Simulation summary

LuTa4Re3Os2 (P4/mmm) / DFT (r2SCAN) / total magnetic moment 0.00 μB per formula unit
BeAl2TiO6 (P-1) / DFT (r2SCAN) / total magnetic moment 0.00 μB per formula unit
CsNbCl6 (cesium hexachloroniobate(V)) (C2/c) / r²SCAN+rVV10 / total magnetic moment 0.00 μB per formula unit
CuRh4Fe3 (R-3m) / DFT (r2SCAN) / total magnetic moment 13.71 μB per formula unit
Fe8ZrYB2 (P6/mmm) / DFT (r2SCAN) / total magnetic moment 16.31 μB per formula unit
SbAsSe3 (P21/c) / DFT (r2SCAN) / total magnetic moment 0.00 μB per formula unit
Bi2PbTe2Se2 (R-3m) / r²SCAN+rVV10 / total magnetic moment 0.00 μB per formula unit
InZnPS (R3m) / r²SCAN+rVV10 / total magnetic moment 0.00 μB per formula unit
Al2TiYO6 (R3) / DFT (r2SCAN) (remark: another spin order may be lower) / total magnetic moment 1.0 μB per formula unit
RuPbO3 (Pm-3m) / DFT (r2SCAN) (remark: another spin order may be lower) / total magnetic moment 2.13 μB per formula unit
Ni2Lu7Te2 (Imm2) / DFT (PBE) / total magnetic moment 0.00 μB per formula unit
BaYFe4O7 (F-43m) / DFT (r2SCAN) / total magnetic moment 0.00 μB per formula unit